DFT results

IO8P2Rb (C2/m)
functional: r2SCAN
average net Bader charge per Rb atom: 0.92 e
average net Bader charge per P atom: 3.84 e
average net Bader charge per I atom: 2.82 e
average net Bader charge per O atom: -1.43 e

As3Cs6Ga (P21/m)
functional: r²SCAN+rVV10
average net Bader charge per Cs atom: 0.66 e
average net Bader charge per Ga atom: 0.42 e
average net Bader charge per As atom: -1.47 e